Computed values

Crystal; Space group; System; Method; Remark; Result
YRh4In3; P4/mmm; -; r²SCAN; -; K_0 154 GPa
Ti0.75Hf0.25; P63/mmc; random alloy; r²SCAN; -; volume per atom 18.6 Å³ per atom
Ir4Si5(100) (P21/m) on a strontium telluride (100) (Fm-3m) substrate; -; -; r2SCAN+rVV10 with HSE06 band edges; this method failed a lab check: a barrier's change between two metals on one substrate; "electron Schottky barrier 1.07 eV; hole Schottky barrier 1.12 eV"
Ag6Te2Se; C2/m; p-type conduction; HSE06 with spin–orbit coupling; -; "peak τ-scaled power factor σS²/τ at 300 K under the constraint abs(S) ≥ 100 μV K⁻¹ 4.2 ×10¹⁰ W/(m K² s); peak τ-scaled power factor σS²/τ at 600 K under the constraint abs(S) ≥ 100 μV K⁻¹ 15 ×10¹⁰ W/(m K² s); peak τ-scaled power factor σS²/τ at 900 K under the constraint abs(S) ≥ 100 μV K⁻¹ 32 ×10¹⁰ W/(m K² s)"
Sr3AgIn; Cmcm; -; r²SCAN; -; "width of the hyperbolic region 0.00 eV; average imaginary part of the interband relative permittivity (800–2500 nm) 27"
Sr2MgN2; Ibam; -; r²SCAN; elastically unstable; "elastic modulus c44 -12.2 GPa; elastic modulus c55 -2.4 GPa; elastic modulus c66 53.4 GPa"
Sb4Se3S3; Pmc21; (001) slab, terminated by Se over Sb, from the bulk band edges; r2SCAN+rVV10; -; E_vac − E_CBM 4.17 eV
KNaO; P4/nmm; -; r²SCAN; -; K_0 43 GPa
Sr2YGaS5; Cmc21; -; r²SCAN; -; "average on-site IFC (Sr) 71 N/m; average on-site IFC (Y) 149 N/m; average on-site IFC (Ga) 171 N/m; average on-site IFC (S) 108 N/m"
Fm-3m PbSe(110) on Pm-3m LaAlO3(110); -; -; r2SCAN+rVV10 with HSE06 band edges; -; band offset VBM(PbSe) − VBM(LaAlO3) 2.58 eV
Sr3WN4; Pmn21; cerium dopant on a strontium site (Ce(Sr)), site 4b at 0.24 0.33 0.5; r2SCAN with HSE06 band edges; further charges may be stable; "ZPL energy for electron capture by the +2 charge state 1.94 eV; lattice reorganization energy λ (e⁻ capture, initial q = +2) 0.52 eV; mean phonon energy ħω for electron capture at q = +2 68 meV; Huang–Rhys factor S (lower bound, electron capture, q = +2) 7.7; classical nonradiative multiphonon (NMP) barrier for electron capture in charge state +2 0.96 eV; E_em (radiative e⁻ capture, initial charge +2) 1.41 eV"
CoSi; P21/c; -; r²SCAN; -; "Bader partial charge averaged over Co sites -0.57 e; Bader partial charge averaged over Si sites 0.57 e"